DFT results

InAl5N3P3 (P3m1), Si substituting for N (site 1 of 3), 1 in 12 by DFT-r2SCAN => ΔE_sub 4.07 eV
Ni(NO3)2·2H2O (P2_1/c) by r²SCAN+U+rVV10 => minimum hydrogen–oxygen bond distance d_min 0.97 Å, minimum nitrogen–oxygen bond distance d_min 1.22 Å, minimum nickel–oxygen bond distance d_min 2.02 Å
C10H22Br2N4O2 (P-1) by r²SCAN+rVV10 => energy above hull (E_hull) 116 meV per atom, crystal binding energy relative to isolated atoms 4.24 eV atom⁻¹, D_calc 1.85 g/cm³
CaAu2Si (Cmcm) by DFT-r2SCAN => product of resistivity and electron mean free path along the least favourable axis 30.6 ×10⁻¹⁶ Ω m²